Calculated properties

r2SCAN+rVV10 run on LaBi3O4Br4 in C2/m finished: unit cell volume (Z = 4) = 1013 Å³
r2SCAN run on MgP2 in Pna21 finished: volume of the conventional unit cell = 276.4 Å³, number of atoms in the cell = 12, volume per atom = 23.03 Å³
PBEsol run on Sc2GaAlO6 in R3 finished: unit cell volume (hexagonal axes) = 309.8 Å³, number of formula units Z = 3
PET-OMat-S+D3(BJ) (machine-learned potential) run on RbK2Ag3Sb2 in R-3m finished: unit cell volume (hexagonal axes) = 729.1 Å³, number of formula units Z = 3